DFT results

Cu0.56Ca0.32B0.12 glass; DFT (r2SCAN) (remark: a learned potential made the glass); states at Fermi level 0.41 per eV per atom; bare Sommerfeld coefficient 1.17 ×10⁻⁴ k_B/K per atom
Mo0.58Cu0.23Zr0.19 glass; DFT (r2SCAN) (remark: a learned potential made the glass); states at Fermi level 0.77 per eV per atom; bare Sommerfeld coefficient 2.2 ×10⁻⁴ k_B/K per atom
Cr-Al-C glass (25 at.% Al and 25 at.% C, balance Cr); DFT (r2SCAN) (remark: a learned potential made the glass); states at Fermi level 0.64 per eV per atom; bare Sommerfeld coefficient 1.8 ×10⁻⁴ k_B/K per atom
Ti0.45B0.32Ta0.23 glass; DFT (r2SCAN) (remark: a learned potential made the glass); states at Fermi level 0.71 per eV per atom; bare Sommerfeld coefficient 2.0 ×10⁻⁴ k_B/K per atom
amorphous Ta80Si20; DFT (r2SCAN) (remark: a learned potential made the glass); states at Fermi level 0.66 per eV per atom; bare Sommerfeld coefficient 1.8 ×10⁻⁴ k_B/K per atom
W0.71Ni0.29 glass; DFT (r2SCAN) (remark: a learned potential made the glass; some cells are partly ordered); states at Fermi level 0.77 per eV per atom; bare Sommerfeld coefficient 2.2 ×10⁻⁴ k_B/K per atom
amorphous Mo58Ti16Al14Nb12; DFT (r2SCAN) (remark: a learned potential made the glass; some cells are partly ordered); states at Fermi level 0.79 per eV per atom; bare Sommerfeld coefficient 2.3 ×10⁻⁴ k_B/K per atom
Am2CoO4 (space group No. 2); r2SCAN+U; states at Fermi level 0.40 per eV per atom; unenhanced Sommerfeld coefficient 6.51 mJ/(mol K²); density 11.02 g/cm³; formation energy with spin-orbit coupling -2.619 eV/atom; states at Fermi level with spin-orbit coupling 0.63 per eV per atom
amorphous W35Ni25P25B15; DFT (r2SCAN) (remark: a learned potential made the glass); states at Fermi level 0.44 per eV per atom; bare Sommerfeld coefficient 1.2 ×10⁻⁴ k_B/K per atom
Ni0.66Hf0.28Si0.06 glass; DFT (r2SCAN) (remark: a learned potential made the glass); states at Fermi level 0.63 per eV per atom; bare Sommerfeld coefficient 1.8 ×10⁻⁴ k_B/K per atom
amorphous W60Zr40; DFT (r2SCAN) (remark: a learned potential made the glass); states at Fermi level 0.82 per eV per atom; bare Sommerfeld coefficient 2.3 ×10⁻⁴ k_B/K per atom
NpCm2O6 (space group No. 164); r2SCAN+U; states at Fermi level 0.36 per eV per atom; unenhanced Sommerfeld coefficient 1.01 ×10⁻⁴ k_B/K per atom; density 11.45 g/cm³; net moment 15 μB per formula unit; states at Fermi level with spin-orbit coupling 0.41 per eV per atom
Ca0.64Ti0.26La0.1 glass; DFT (r2SCAN) (remark: a learned potential made the glass; the alloy has partly unmixed); states at Fermi level 1.3 per eV per atom; bare Sommerfeld coefficient 3.6 ×10⁻⁴ k_B/K per atom
amorphous W41N33Al13Ir13; DFT (r2SCAN) (remark: a learned potential made the glass); states at Fermi level 0.37 per eV per atom; bare Sommerfeld coefficient 1.05 ×10⁻⁴ k_B/K per atom
amorphous Mo0.58N0.24Si0.12B0.06; DFT (r2SCAN) (remark: a learned potential made the glass); states at Fermi level 0.49 per eV per atom; bare Sommerfeld coefficient 1.4 ×10⁻⁴ k_B/K per atom
Zr0.667Ni0.333 glass; DFT (r2SCAN) (remark: a learned potential made the glass); states at Fermi level 0.96 per eV per atom; bare Sommerfeld coefficient 2.8 ×10⁻⁴ k_B/K per atom
Mo0.74Si0.26 glass; DFT (r2SCAN) (remark: a learned potential made the glass); states at Fermi level 0.64 per eV per atom; bare Sommerfeld coefficient 1.8 ×10⁻⁴ k_B/K per atom
NiSmZn (space group No. 189); DFT (r2SCAN); states at Fermi level 0.67 per eV per atom; unenhanced Sommerfeld coefficient 4.71 mJ/(mol K²); density 8.33 g/cm³
O7V2Yb2 (space group No. 227); r2SCAN+U; states at Fermi level 0.55 per eV per atom; unenhanced Sommerfeld coefficient 14.2 mJ/(mol K²); density 7.62 g/cm³; formation energy with spin-orbit coupling -3.001 eV/atom
amorphous Cu71Zr29; DFT (r2SCAN) (remark: a learned potential made the glass); states at Fermi level 0.62 per eV per atom; bare Sommerfeld coefficient 1.8 ×10⁻⁴ k_B/K per atom
Ni0.64B0.36 glass; DFT (r2SCAN) (remark: a learned potential made the glass); states at Fermi level 0.44 per eV per atom; bare Sommerfeld coefficient 1.2 ×10⁻⁴ k_B/K per atom
amorphous Mo57N24Zn19; DFT (r2SCAN) (remark: a learned potential made the glass); states at Fermi level 0.51 per eV per atom; bare Sommerfeld coefficient 1.4 ×10⁻⁴ k_B/K per atom
Zr0.54Ni0.21Cu0.17Si0.08 glass; DFT (r2SCAN) (remark: a learned potential made the glass); states at Fermi level 0.82 per eV per atom; bare Sommerfeld coefficient 2.3 ×10⁻⁴ k_B/K per atom
W0.69Y0.31 glass; DFT (r2SCAN) (remark: a learned potential made the glass); states at Fermi level 0.86 per eV per atom; bare Sommerfeld coefficient 2.4 ×10⁻⁴ k_B/K per atom